Computed values

Formula & Symmetry & Case & Theory & Remark & Result \\
\hline
P63/mmc WS2(0001) on Fm-3m NaF(100) & - & - & r2SCAN+rVV10 with HSE06 band edges & - & valence band offset (film relative to the substrate) 3.10 eV; conduction band offset (film relative to the substrate) -4.23 eV \\
distorted-rutile NbO$_{2}$ & I4$_{1}$/a, #88 & ε$_{biax}$ = -0.5% in the (001) plane & MACE-MPA-0 (machine-learned potential) & - & lowest optical-branch frequency at the BZ center (negative for an imaginary mode) 68.10 cm-1 \\
Rb$_{2}$NaIrO$_{6}$ & Fm$\bar{3}$m, #225 & - & HSE & - & computed smallest direct gap 1.37 eV; computed fundamental gap including spin–orbit effects 1.29 eV; computed smallest same-k valence-to-conduction gap with SOC 1.32 eV \\
NH$_{4}$TiOF$_{3}$ & Pma2, #28 & - & r²SCAN & - & r2SCAN-calculated gap in the absence of spin-orbit effects 3.41 eV \\
GaSb(110) on top of ZrCoBi(110) & - & - & r2SCAN+rVV10 & - & work of separation per unit area 2.15 J m⁻²; shortest interatomic distance across the interface 2.51 Å; interface dipole potential 0.32 eV \\
Y$_{2}$ZrP$_{3}$ & I4/mmm, #139 & - & r²SCAN & - & real permittivity ε′ at 633 nm 7.0; imaginary permittivity ε″ at 633 nm 8.0 \\
HfZrSi & Fmmm, #69 & - & r²SCAN & - & occupation n_5d per Hf atom 3.1; Hf 5d-band center vs. E$_{F}$ (occupied states) -1.58 eV; occupation n_4d per Zr atom 3.1; Zr 4d-band center vs. E$_{F}$ (occupied states) -1.55 eV; occupation n_3p per Si atom 3.0; Si 3p-band center vs. E$_{F}$ (occupied states) -3.08 eV \\
ordered MgTe$_{0.5}$Se$_{0.5}$ & I$\bar{4}$2d, #122 & - & r2SCAN and r2SCAN+rVV10 & signs depend on the cell's orientation & lattice contribution to the linear electro-optic coefficient r$_{63}$ -0.55 pm/V; lattice contribution to the linear electro-optic coefficient r$_{41}$ -0.55 pm/V \\